Simulation summary

[r2SCAN] chalcopyrite silver indium ditelluride: density = 5.82 g/cm³, energy above competing phases = -37 meV/atom, cohesive energy = 2.83 eV/atom [experiment: density 6.12 g/cm³ (chalcopyrite, X-ray), cohesive energy 2.68 eV per atom (mass spectrometry)]
[r2SCAN] FeIr₈ [I4/mmm]: density = 21.03 g/cm³, energy above competing phases = 33 meV/atom, cohesive energy = 6.88 eV/atom, states at Fermi level = 0.84 per eV per atom
[r2SCAN] Y2PtSi3 [P6/mmm]: bulk modulus = 117 GPa
[r2SCAN] SrCN₂ (strontium carbodiimide) [I4/mcm] (remark: without LO-TO splitting): highest zone-center phonon frequency = 2024 cm⁻¹
[LDA] LuPd2Sb [Fm-3m]: calculated band gap = 0.00 eV
[r2SCAN] Ti₃CN₂ [P-3m1], (10-10) surface, 10.5 Å thick: density of states within about 0.2 eV of the Fermi level = 0.357 states/eV per atom
[r2SCAN] CaLaH₄F [R3m]: calculated band gap = 1.72 eV
[r²SCAN+U] KMoN2F4 [Cm]: largest atomic moment = 0.65 μB, magnetisation = 0.00 T, lead of parallel spins over the best other order = -6 meV per magnetic atom
[GFN1-xTB (tight binding)] SnSi₅ [I-4m2]: lowest optical phonon at the zone centre (negative if imaginary) = 66.74 cm⁻¹
[HSE06] Mg2AlO2(BO3) [P2/m]: calculated band gap = 5.07 eV
[PBE] PrZn₃P₃ [P6₃/mmc]: formation energy = -0.61 eV per atom
[PBEsol] LuCuSe₂ [P2₁/c], compare: mixture: band gap in PBEsol = 0.90 eV